| Crystal | Method | Remark | System pressure [GPa] |
|---|---|---|---|
| amorphous C$_{52}$H$_{37}$Si$_{11}$ (mass density 1.723 g cm⁻³) | r2SCAN+rVV10 | a learned potential made the glass | 1.6 |
| amorphous B66N26C8 at 3.087 g/cm³ | r2SCAN+rVV10 | a learned potential made the glass; the glass is under strong stress | 17.3 |